DFT results

According to r2SCAN meta-GGA, interstitial N in WMo (space group Fd-3m) (remark: sensitive to the k-mesh) has a binding energy for single-N insertion of -0.89 eV.